Calculated properties

* Pt (111) (Fm-3m) grown on HoMg (100) (Pm-3m), coincidence cell 4: r2SCAN+rVV10 ideal work of separation (W_sep) 4.90 J m⁻², minimum distance across the interface d_min 2.60 Å, contact potential difference 2.84 eV